First-principles data

crystal & symmetry & theory & result \\
\hline
rhombohedral Ba$_2$Au$_{15}$Sn$_2$ & R$\bar{3}$m & r²SCAN & nearest neighbours (Sn–Sn) 2.79 Å; nearest neighbours (Au–Au) 2.83 Å; nearest neighbours (Ba–Au) 3.39 Å \\
NaSmMgCl6 & P-31c & r2SCAN+rVV10 & nearest neighbours (Mg–Cl) 2.51 Å; nearest neighbours (Sm–Cl) 2.70 Å; nearest neighbours (Na–Cl) 2.81 Å \\
rhombohedral BiTiS$_2$ & R$\bar{3}$m & r²SCAN & nearest neighbours (Ti–S) 2.45 Å; nearest neighbours (Bi–S) 2.85 Å \\
VCr2Ge & P42/mmc & r²SCAN & nearest neighbours (Cr–Cr) 2.33 Å; nearest neighbours (V–V) 2.33 Å; nearest neighbours (Cr–Ge) 2.61 Å \\
rhombohedral ZrNb$_3$(PO$_4$)$_6$ & R3 & r²SCAN & nearest neighbours (P–O) 1.51 Å; nearest neighbours (Nb–O) 1.95 Å; nearest neighbours (Zr–O) 2.06 Å \\
trigonal BiPtTeO$_6$ & P$\bar{3}$1c & r²SCAN & nearest neighbours (Te–O) 2.01 Å; nearest neighbours (Pt–O) 2.05 Å; nearest neighbours (Bi–O) 2.40 Å \\
monoclinic Na$_2$IrO$_3$ & C2/m & r²SCAN & nearest neighbours (Ir–O) 2.03 Å; nearest neighbours (Na–O) 2.25 Å \\
hexagonal ScNb$_6$Sn$_6$ & P6/mmm & r²SCAN & nearest neighbours (Nb–Nb) 2.88 Å; nearest neighbours (Nb–Sn) 2.91 Å; nearest neighbours (Sc–Sn) 3.00 Å \\